Simulation summary

r²SCAN+rVV10 gives Ba4Ge2O [P21/m, no. 11] a total spin moment of 0.00 μB/formula unit.
r²SCAN+U+rVV10 predicts that Mn2CaBr6 [Pnnm, no. 58] has a total spin moment of 0.00 μB/formula unit.
r²SCAN+rVV10 gives K2PbO2 (potassium plumbite) [P-1, no. 2] a total spin moment of 0.00 μB/formula unit.
r²SCAN0 predicts that Be2TlRb3F8 [P-3m1, no. 164] has a total spin moment of 0.00 μB/formula unit.
r2SCAN gives Ag4GdSi2 [Cmmm, no. 65] a total spin moment of 0.00 μB/formula unit.
r²SCAN+U gives Li2CuFeRh4O9 [Cm] a total spin moment of 0.00 μB/formula unit.
r2SCAN predicts that In3AuAs2Te2 [P-4m2, no. 115] has a total spin moment of 0.00 μB/formula unit.
r²SCAN+rVV10 gives Ge2SeS [P-1, no. 2] a total spin moment of 0.00 μB/formula unit.
r²SCAN+rVV10 predicts that SnCa3Se4 [Cmmm, no. 65] has a total spin moment of 0.00 μB/formula unit.
r2SCAN predicts that double perovskite ReSr2LiO6 [I4/m, no. 87] has a total spin moment of 0.00 μB/formula unit.
r2SCAN predicts that InCu2O4 [I41/a, no. 88] (remark: other calculations of this phase find no net moment) has a total spin moment of 1.00 μB/formula unit.
r²SCAN+rVV10 gives HoNaS2 [R-3m, no. 166] (remark: 4f moments left out) a total spin moment of 0.00 μB/formula unit.
r²SCAN+U+rVV10 gives fluckite CaMn(HAsO4)2·2H2O a total spin moment of 0.00 μB/formula unit.
r2SCAN gives Fe4Ge [I4/m, no. 87] a total spin moment of 9.75 μB/formula unit.
HSE06 predicts that In2Mg2Se4S [P-3m1, no. 164] has a total spin moment of 0.00 μB/formula unit.
r2SCAN gives Mo5N3 [P63/mmc, no. 194] a total spin moment of 0.00 μB/formula unit.